First-principles data

buetschliite (K2Ca(CO3)2) | DFT (r2SCAN) | Fröhlich α for holes: 7.3 | Frohlich parameter (electron): 4.3